{"formula": "Ti3Nb3Sn2", "sg": "R32", "xc": "r²SCAN", "m(Ti) [μB]": 0.34, "m(Nb) [μB]": 0.04}
{"formula": "Sr2InSn2", "sg": "P4/mnc", "case": "119Sn Mössbauer effect", "xc": "r²SCAN", "isomer shift (IS) at the Sn site relative to CaSnO3 or SnO2 [mm/s]": 2.14, "nuclear quadrupole splitting of Sn [mm/s]": 2.10, "electric field gradient V_zz at Sn [×10²¹ V/m²]": -25.3, "asymmetry parameter of the electric field gradient at Sn": 0.11}
{"formula": "CaGeF6", "sg": "R-3", "case": "at 300 K", "xc": "r²SCAN", "phonon frequency at 50% of cumulative κ_lat (grain size 100 nm) [cm^-1]": 47, "phonon frequency at 90% of cumulative κ_lat (grain size 100 nm) [cm^-1]": 348}
{"formula": "CuGaO2(01-12)/AgLaOS(001) junction", "xc": "r2SCAN+rVV10 with HSE06 band edges", "valence band offset ΔE_v (positive if lower in AgLaOS) [eV]": -1.18, "conduction band offset ΔE_c (positive if lower in AgLaOS) [eV]": -1.14}
{"formula": "Ta3S2", "sg": "I4/mmm", "xc": "r2SCAN+rVV10", "formation energy [eV/atom]": -0.75}
{"formula": "Ni9SiSb2", "sg": "P4/mmm", "xc": "r²SCAN", "d_NN(Ni–Ni) [Å]": 2.44, "closest Ni–Si contact distance [Å]": 2.44, "closest Ni–Sb contact distance [Å]": 2.57}
{"formula": "Y3As2", "sg": "P-3m1", "xc": "r2SCAN+rVV10", "ρλ product along the least favorable axis [×10⁻¹⁶ Ω m²]": 127}
{"formula": "Sc2Ag3", "sg": "I4/mmm", "case": "at 10 GPa", "xc": "HSE06", "lowest Γ-point phonon frequency excluding acoustic modes (imaginary reported as negative) [cm^-1]": 107.6}
{"formula": "Ca2LaN", "sg": "P4/nmm", "xc": "r2SCAN+rVV10", "electric field gradient V_zz at La [×10²¹ V/m²]": 14.1, "asymmetry parameter of the electric field gradient at La": 0.00, "magnitude of C_Q(La) [MHz]": 70.1, "position of the highest-frequency peak in the lanthanum NQR spectrum [MHz]": 15.0}
{"formula": "NdP5", "sg": "P21/m", "case": "at 300 K", "xc": "r²SCAN", "κ_ph [W/(m K)]": 6.4, "isotope-pure lattice thermal conductivity (LTC) [W/(m K)]": 6.5, "lattice thermal conductivity at a grain size of 100 nm [W/(m K)]": 3.7, "phonon thermal diffusivity [mm²/s]": 3.9, "isochoric heat capacity Cv [MJ/(m³ K)]": 1.64, "specific-heat-weighted anharmonic phonon linewidth in percent of frequency": 1.0}
{"formula": "AgIn2AsS2(001) surface", "sg": "I-4m2", "xc": "the study of adsorption in HSE06 (starting from r2SCAN+rVV10's structures)", "energy of adsorption of CO from the Heyd–Scuseria–Ernzerhof (HSE06) functional [eV]": -0.08}
{"formula": "AgSbTe2", "sg": "Amm2", "xc": "r²SCAN", "density of states N(E) averaged over approximately E_F ± 0.2 eV [states/eV per atom]": 0.363, "⟨v_F⟩ [10⁵ m/s]": 6.161, "ΔE (vs. Cmmm phase) [meV atom⁻¹]": -0.69}
{"formula": "Rb2LiAlBi2", "sg": "Ibam", "xc": "HSE06 + SOC", "intrinsic S_bb(600 K) [μV K⁻¹]": -542, "intrinsic S_bb(900 K) [μV K⁻¹]": -414}
{"formula": "CuAlSn", "sg": "F-43m", "xc": "PET-OMat-S (machine-learned potential)", "bulk modulus B_0 [GPa]": 71}
{"formula": "Ga4AlAsN6", "sg": "R3", "xc": "PBEsol", "atomic volume [A^3/atom]": 11.8}
{"formula": "K2AgRhCl6", "sg": "P-3m1", "xc": "r2SCAN+rVV10", "VB1–VB2 splitting [eV]": 0.05}